Computed values

Formula, Method, Quasi-particle pole strength at the conduction band bottom
alpha-iron tetraphosphide, GW (G₀W₀@r2SCAN), 0.74